Simulation summary

LaScMoO₆ in P312, #149 by r²SCAN -> n (E ⊥ c) 2.230, refractive index n_c (E ∥ c) 2.079
Ca(OH)Cl in P63mc by r²SCAN -> n (E ⊥ c) 1.669, refractive index n_c (E ∥ c) 1.651
BaSrZrS₄ in I4mm, #107 by r2SCAN and r2SCAN+rVV10 -> n (E ⊥ c) 2.582, refractive index n_c (E ∥ c) 2.455
Rb2S3 in Cmc21 by r²SCAN -> refractive index n_a (E ∥ a) 2.080, index of refraction for b-polarized light 1.771, refractive index n_c (E ∥ c) 1.873
GaAlP₂ in P4̄m2, #115 by r²SCAN -> n (E ⊥ c) 2.887, refractive index n_c (E ∥ c) 2.884